Calculated properties

Calculations on n-type conduction in BaBi$_{2}$O$_{4}$ [R$\bar{3}$m] with r²SCAN + SOC yield a thermoelectric power at 300 K and a carrier density of 1e+18 cm⁻³ of -714 uV/K, a thermoelectric power at 300 K and a carrier density of 1e+19 cm⁻³ of -516 uV/K, a thermoelectric power at 300 K and a carrier density of 1e+20 cm⁻³ of -319 uV/K and a thermoelectric power at 300 K and a carrier density of 1e+21 cm⁻³ of -133 uV/K. Calculations on As replacing Si neighboring Ga replacing Si (As$_{\mathrm{Si}}$–Ga$_{\mathrm{Si}}$) in α-quartz O$_{2}$Si with DFT-HSE06 yield a complex binding energy (energy cost of separating the pair) for E$_{F}$ at the VBM of 0.33 eV, a complex binding energy (energy cost of separating the pair) for E$_{F}$ at midgap of 1.38 eV, a complex binding energy (energy cost of separating the pair) for E$_{F}$ at the CBM of -0.84 eV and a complex binding energy (energy cost of separating the pair) for neutral pair from neutral constituents of 4.44 eV. With r²SCAN+U, we obtain for FeMgO$_{6}$Si$_{2}$ [C2/c] an elastic modulus c$_{11}$ of 205 GPa, an elastic modulus c$_{12}$ of 91.8 GPa, an elastic modulus c$_{13}$ of 95.9 GPa, an elastic modulus c$_{22}$ of 162 GPa, an elastic modulus c$_{23}$ of 79.1 GPa and an elastic modulus c$_{33}$ of 221 GPa. With DFT-r2SCAN, we obtain for a configurationally random alloy of Ni$_{0.75}$Nb$_{2.25}$P [I$\bar{4}$] an enthalpy of mixing of 47.9 meV atom⁻¹, an Ω (regular solution model) of 0.341 eV per shared site, a density of 7.78 g cm⁻³ and a volume in excess of the Vegard's law prediction of 2.2 %. Calculations on alpha-B$_{3}$LaO$_{6}$ with DFT-r2SCAN yield an E$_{hull}$ of 7 meV atom⁻¹, a cohesive energy of 6.93 eV/atom and a density of 4.20 g cm⁻³. In experiments on B3LaO6 (C2/c), the density is 4.2 g/cm³ (single crystal, X-ray density, X-ray diffraction). Calculations on Ba4PtGa3 [Pmm2] with PBEsol + SOC yield a plasma frequency along the a axis of 2.8 eV, a b-axis plasma energy of 2.1 eV and a plasma frequency ω$_{p}$ along c of 1.6 eV. With DFT-r2SCAN, we obtain for Al$_{4}$Cu$_{2}$Hf$_{3}$ [C2/m] an average Bader volume of Hf of 15.8 Å3, an average Bader volume of Cu of 20.3 Å3 and an average Bader volume of Al of 15.4 Å3. Calculations on TiCoSi [Pnma] with DFT-r2SCAN yield a magnetic moment per atom of 0.28 μ_B/atom. With DFT-r2SCAN, we obtain for the (011) surface of Sc4ZrN5 [Immm] (ending in half a plane of Sc over N, Sc, N and Zr) a work function Φ of 2.12 eV. With DFT-r2SCAN, we obtain for MnP-type ZrTe [Pnma] (at 600 K) a phonon frequency below which 50% of the heat is carried of 62 cm^-1 and a phonon frequency below which 90% of the heat is carried of 124 cm^-1. With HSE12, we obtain for AsBiLu$_{2}$O$_{8}$ [C2] (-2.4% biaxial strain parallel to (001)) a calculated energy gap of 3.72 eV. Calculations on Co$_{2}$Si$_{4}$VWZr$_{2}$ [C222] with DFT-HSE06 yield a DOS within ~0.4 eV of E$_{F}$ of 0.306 states/eV per atom, a spin polarization P close to the Fermi level of 11.63 % and a highest spin moment of any atom of 2.011 μ_B. Calculations on CoPt4Al3 [I4/mmm] with DFT-r2SCAN yield a ΔE$_{f}$ of -0.83 eV/atom. With DFT (LDA), we obtain for AlAsBiP [P$\bar{4}$m2] a DOS within ~0.2 eV of E$_{F}$ of 0.218 states/eV per atom. Calculations on Fe$_{2}$PdZr$_{6}$ [Immm] with DFT-r2SCAN yield a ρ × λ (worst axis) of 29.1 ×10⁻¹⁶ Ω m² and a transport spin polarisation of 10 %. Calculations on Se-Ga-S-Ge glass (23 at.% Ga, 13 at.% S and 10 at.% Ge, balance Se) with r²SCAN+rVV10 (remark: a learned potential made the glass) yield a dielectric constant (electronic part) of 6.66 and a static dielectric constant of 10.8.